With r2SCAN+rVV10, we obtain for Sr2Ge2Bi [Cmmm] a total spin moment of 0.00 μB per formula unit.

With DFT (r2SCAN), we obtain for RhGdAsO [P4/nmm, No. 129] a total spin moment of 0.00 μB per formula unit.

With DFT (r2SCAN), we obtain for Y2SnO2S2 [R-3m] a total spin moment of 0.00 μB per formula unit.

With hybrid DFT (HSE06), we obtain for orthorhombic europium diiodide [Pbca, No. 61] a total spin moment of 7.00 μB per formula unit.

With r2SCAN+U, we obtain for CuEuP$_{2}$O$_{7}$ [P$\bar{1}$, No. 2] a total spin moment of 6.00 μB per formula unit.

With HSEsol, we obtain for CsBaBr3 [R-3] a total spin moment of 0.00 μB per formula unit.

With DFT (r2SCAN), we obtain for Fe2Co [P-3m1] a total spin moment of 7.34 μB per formula unit.

With hybrid DFT (HSE06), we obtain for SrZnF4 [C2/c] a total spin moment of 0.00 μB per formula unit.

Calculations on CoLiCs$_{2}$F$_{6}$ [P$\bar{3}$m1, No. 164] with DFT-PBEsol (remark: other calculations of this phase find no net moment) yield a total spin moment of 4.0 μB per formula unit.

Calculations on YTlSe$_{2}$ [R$\bar{3}$m, No. 166] with r2SCAN+rVV10 yield a total spin moment of 0.00 μB per formula unit.

With N12, we obtain for Co$_{8}$FeY$_{2}$Lu [R3m, No. 160] (remark: another spin order may be lower) a total spin moment of 10.83 μB per formula unit.

Calculations on Ag$_{3}$Na$_{2}$KSb$_{2}$ [R$\bar{3}$m, No. 166] with DFT (r2SCAN) yield a total spin moment of 0.00 μB per formula unit.

With DFT-PBE, we obtain for PbK$_{4}$O$_{4}$ [P$\bar{1}$, No. 2] a total spin moment of 0.00 μB per formula unit.

Calculations on Ti$_{2}$Si$_{2}$SbTe [P4mm, No. 99] with DFT (r2SCAN) yield a total spin moment of 0.00 μB per formula unit.

Calculations on Cu$_{2}$Mn$_{2}$Ca$_{3}$Sb$_{4}$ [P$\bar{3}$m1, No. 164] with DFT (r2SCAN) yield a total spin moment of 0.00 μB per formula unit.

With r2SCAN+rVV10, we obtain for In$_{5}$CuSe$_{8}$ [P$\bar{4}$2m, No. 111] a total spin moment of 0.00 μB per formula unit.

Calculations on ReTiSr$_{2}$O$_{6}$ [P4/mmm, No. 123] with hybrid DFT (HSE06) yield a total spin moment of 0.00 μB per formula unit.

Calculations on La2GeTe4 [Pbam] with r2SCAN+rVV10 yield a total spin moment of 0.00 μB per formula unit.

Calculations on LaThPS3 [P21/m] with DFT (r2SCAN) yield a total spin moment of 0.00 μB per formula unit.

Calculations on columbite-type calcium metaniobate with DFT (r2SCAN) yield a total spin moment of 0.00 μB per formula unit.

With hybrid DFT (HSE06), we obtain for PdZn$_{10}$O$_{12}$ [C2/m, No. 12] a total spin moment of 0.00 μB per formula unit.

Calculations on BeNi$_{6}$Si$_{2}$ [P$\bar{6}$2m, No. 189] with DFT-PBE yield a total spin moment of 0.00 μB per formula unit.

With SCAN, we obtain for MoHfV$_{2}$Se$_{8}$ [Cmmm, No. 65] (remark: another spin order may be lower) a total spin moment of 3.88 μB per formula unit.

Calculations on Sn$_{2}$Hf$_{3}$N$_{2}$ [P$\bar{3}$m1, No. 164] with DFT (r2SCAN) yield a total spin moment of 0.00 μB per formula unit.